Simulation summary

- AlMoO4 [C2/m]: r²SCAN computed Kane energy EP of the lowest direct interband transition 0.00 eV
- ZnGa4Se5 [P-3m1]: r²SCAN computed Kane energy EP of the lowest direct interband transition 2.70 eV